PBE+D3(BJ) predicts that W2MoVS8 (Pmm2) has a volume of the conventional unit cell of 204.9 Å³, a number of formula units Z of 1 and a volume per atom of 17.07 Å³.

optB88-vdW predicts that In4NPSb2 (R3m) has a volume of the unit cell (hexagonal axes) of 690.7 Å³, a number of formula units Z of 3 and a volume per atom of 28.78 Å³.

r²SCAN gives NaWO3 (Im-3) a volume of the unit cell of 459.2 Å³ and a number of formula units Z of 8.

Stillinger-Weber (force field) gives Zn2CdHg3S3Te3 (Cm) a cell volume V of 658.4 Å³ and a number of formula units Z of 2.